First-principles data

Compound, Symmetry, Functional, Remark, Fraction of the Wulff shape covered by the predominant {hkl} family [%]
Co7Ga3, C2/m, r2SCAN, 74% if the elements aren't told apart, 27
La3Bi2Te, Immm, r2SCAN+rVV10, 98% if the elements aren't told apart, 65